compound  space group  functional  remark  result
NiNbVO6  P1  HSE06  -  cell volume V 104.0 Å³; number of formula units Z 1; volume per atom 11.56 Å³
LaFBr₂  P6₃/mmc  LDA  -  unit-cell volume (Z = 2) 200.3 Å³
K₂Pt₇In₂Sn₆  P3̄m1  r²SCAN+rVV10  -  cell volume V 413.3 Å³; number of atoms in the cell 17
WRh₂Al  P4/mmm  PET-OMAD-S (machine-learned potential)  -  volume of the unit cell 55.10 Å³; number of formula units Z 1
Ca₄Ru₄B₃C  I4mm  PBEsol  -  volume of the conventional unit cell (24 atoms) 488.6 Å³
NiPtSi₂S₂  P2₁  r²SCAN  -  cell volume (12 atoms) 182.6 Å³
Ta₂AsPO₁₀  C2  MACE-MPA-0 (machine-learned potential)  -  volume of the unit cell 394.3 Å³; number of atoms in the cell 28
TaWS₄  Cm  PBE+D3(BJ)  -  cell volume 214.8 Å³; number of formula units Z 2; volume per atom 17.90 Å³
Ni₂Ag₂SnSb  P4mm  HSE06  -  unit cell volume (Z = 1) 102.2 Å³
Co₅Cu₃Al₂  Pm  r²SCAN  doubtful  unit cell volume 118.2 Å³; number of atoms in the cell 10
Chevrel-phase TmMo₆S₈  -  r²SCAN  -  volume of the unit cell (hexagonal axes) 810.0 Å³; number of formula units Z 3
cubic Laves phase ScAl₂  -  LDA  -  unit cell volume (Z = 8) 408.6 Å³
Yb4ZrN4  R-3m  r²SCAN  -  cell volume (hexagonal axes, 27 atoms) 420.4 Å³; volume per atom 15.57 Å³
VMo  Cmm2  PBEsol  -  unit cell volume 169.4 Å³; number of formula units Z 6
Sr₂PdAu₃Ge₄  I2₁2₁2₁  PBEsol  -  unit-cell volume (40 atoms) 822.3 Å³
CaMg₇Ni₅  Imm2  r²SCAN  -  volume of the conventional unit cell (Z = 2) 429.8 Å³
RbO2I  Cmcm  r²SCAN  -  cell volume V (16 atoms) 348.6 Å³
YRhPdSn  F4̄3m  r²SCAN  -  conventional cell volume 298.2 Å³; number of atoms in the cell 16; volume per atom 18.64 Å³
wolframite-type iron(III) niobate  -  MACE-MPA-0 (machine-learned potential)  -  volume of the unit cell (Z = 2) 137.0 Å³; volume per atom 11.42 Å³
In4GaP3As2  Cm  PBEsol  -  volume of the conventional unit cell 506.6 Å³; number of atoms in the cell 20
CoNi₈  I4/mmm  PBEsol  -  unit cell volume (Z = 2) 186.9 Å³
hexagonal cadmium telluride  -  PET-MAD-S 1.6 (machine-learned potential)  -  volume of the unit cell (4 atoms) 140.9 Å³
Mn4O3Se  P-4m2  r²SCAN+rVV10  -  volume of the unit cell 117.4 Å³; number of atoms in the cell 8
L12 Pd₃Au  -  LAK  -  unit cell volume 67.99 Å³; number of atoms in the cell 4
Cu₅InO₄  P2₁/c  r²SCAN  -  unit cell volume (Z = 8) 1055 Å³
RbCsPdC₂  P3m1  vdW-DF-cx  -  conventional cell volume (Z = 1) 136.2 Å³
InGaNSb  Cm  r²SCAN+rVV10  -  cell volume V 329.1 Å³; number of atoms in the cell 16
Sn₃Zr₃C₄Ge₂  P3m1  rev-vdW-DF2  -  unit-cell volume (12 atoms) 234.2 Å³
Mn₅Pt₂PdNi₂  P4/mmm  MACE-MPA-0 (machine-learned potential)  -  unit cell volume (Z = 1) 141.0 Å³
Na₂SrSn  Pmmn  r²SCAN  -  unit cell volume 264.7 Å³; number of formula units Z 2
SnSi₇Ge₈  P4̄m2  LAK  -  conventional cell volume 369.0 Å³; number of formula units Z 1
Cu2O(SO4)  C2/m  r²SCAN+D4  -  unit cell volume (32 atoms) 375.4 Å³